{"compound": "B2 TiZn", "space_group": "Pm-3m", "method": "PBEsol", "conventional cell volume [Å³]": 29.83, "number of formula units Z": 1}
{"compound": "hexagonal ZrS2 (zirconium disulfide)", "space_group": "P6_3mc", "method": "PBE+D3(BJ)", "unit cell volume (6 atoms) [Å³]": 132.8}
{"compound": "orthorhombic CsSrCl3 (cesium strontium chloride)", "space_group": "Imma", "method": "r²SCAN+rVV10", "unit cell volume [Å³]": 696.0, "number of atoms in the cell": 20}
{"compound": "trigonal Fe3Mn4Sb3", "space_group": "P-3m1", "method": "r²SCAN+rVV10", "volume of the conventional unit cell (20 atoms) [Å³]": 348.2, "volume per atom [Å³]": 17.41}
{"compound": "rhombohedral Al3Ga2InSb6", "space_group": "R3", "method": "PBEsol", "unit-cell volume (hexagonal axes) [Å³]": 1074, "number of formula units Z": 3, "volume per atom [Å³]": 29.84}
{"compound": "Sr4CaCu", "space_group": "P4/mmm", "method": "PBEsol", "cell volume V (6 atoms) [Å³]": 240.7, "volume per atom [Å³]": 40.12}
{"compound": "PbMo6C3Ge4", "space_group": "R3m", "method": "PET-MAD-S 1.6 (machine-learned potential)", "unit cell volume (hexagonal axes) [Å³]": 648.9, "number of formula units Z": 3}
{"compound": "cubic perovskite potassium bismuthate", "space_group": "Pm-3m", "method": "PBE", "volume of the conventional unit cell [Å³]": 78.23, "number of atoms in the cell": 5}
{"compound": "triclinic C15H10BBrF2N2", "space_group": "P-1", "method": "r²SCAN+rVV10", "volume of the conventional unit cell (62 atoms) [Å³]": 637.4}
{"compound": "rhombohedral AsK4PZn", "space_group": "R3m", "method": "MACE-MPA-0 (machine-learned potential)", "cell volume (hexagonal axes) [Å³]": 750.3, "number of atoms in the cell": 21}
{"compound": "monoclinic Hf3S2Se2Te2", "space_group": "C2/m", "method": "r²SCAN+D3(BJ)", "unit cell volume [Å³]": 474.4, "number of formula units Z": 2}
{"compound": "monoclinic As2PtSi4", "space_group": "Cm", "method": "r²SCAN+rVV10", "cell volume V (14 atoms) [Å³]": 258.3, "volume per atom [Å³]": 18.45}
{"compound": "FeSeO4", "space_group": "Cmcm", "method": "r²SCAN+U", "unit cell volume [Å³]": 303.1, "number of atoms in the cell": 24, "volume per atom [Å³]": 12.63}
{"compound": "rock-salt RbI", "space_group": "Fm-3m", "method": "RPBE", "unit cell volume [Å³]": 465.8, "number of atoms in the cell": 8}
{"compound": "Ag2Cr3TaS8", "space_group": "P2/m", "method": "r2SCAN", "unit cell volume [Å³]": 269.2, "number of atoms in the cell": 14, "volume per atom [Å³]": 19.23}
{"compound": "Th2CBi2", "space_group": "R-3m", "method": "r²SCAN+rVV10", "cell volume (hexagonal axes) [Å³]": 419.7, "number of atoms in the cell": 15}
{"compound": "orthorhombic AuClRb2", "space_group": "Cmcm", "method": "WC", "cell volume V [Å³]": 565.5, "number of formula units Z": 4, "volume per atom [Å³]": 35.34}
{"compound": "orthorhombic CrGe23N24V72", "space_group": "Fmm2", "method": "r2SCAN", "unit-cell volume (480 atoms) [Å³]": 5654}
{"compound": "orthorhombic AsLa2N2Ni4P", "space_group": "Amm2", "method": "PBEsol", "unit-cell volume [Å³]": 275.9, "number of formula units Z": 2}
{"compound": "AuAlS2", "space_group": "P42/m", "method": "r²SCAN+D3(BJ)", "remark": "doubtful: it relaxed to a cell whose proportions differ from the given one's by over 8%", "volume of the conventional unit cell [Å³]": 200.7, "number of formula units Z": 2, "volume per atom [Å³]": 25.08}
{"compound": "orthorhombic NbO5Ta", "space_group": "Pmn2_1", "method": "PBE", "unit cell volume (14 atoms) [Å³]": 199.1, "volume per atom [Å³]": 14.22}
{"compound": "RhLi7", "space_group": "Fm-3m", "method": "rSCAN", "unit cell volume (32 atoms) [Å³]": 505.2}
{"compound": "trigonal SSe2TeW2", "space_group": "P3m1", "method": "optB86b-vdW", "volume of the unit cell [Å³]": 126.1, "number of formula units Z": 1}
{"compound": "orthorhombic AsLiSr", "space_group": "Pnma", "method": "r2SCAN", "unit-cell volume (12 atoms) [Å³]": 278.5}